First-principles data

Au3Al3Se5S (space group Cm) by HSE06 hybrid DFT → unit cell volume 537.0 Å³, number of atoms in the cell 24
cubic Laves phase HfCo₂ by revPBE+D3 → unit cell volume 313.4 Å³, number of formula units Z 8
SiGe (space group Pmm2) by DFT-LDA → unit cell volume 247.3 Å³, number of formula units Z 6
perovskite potassium metatantalate by WC → unit cell volume 63.28 Å³, number of atoms in the cell 5, volume per atom 12.66 Å³
Hf4C2SiSn (space group P-6m2) by r2SCAN meta-GGA → unit cell volume (8 atoms) 131.0 Å³
UCuP₂ (space group P4/nmm) by PET-OMat-S (machine-learned potential) → unit cell volume (Z = 2) 132.7 Å³
Fe6Co2PdPtNi2 (space group Cm) by PET-OMat-S (machine-learned potential) → unit cell volume (24 atoms) 292.1 Å³
m-zirconium(IV) oxide by rigid-ion Morse (force field) → unit cell volume 141.6 Å³, number of formula units Z 4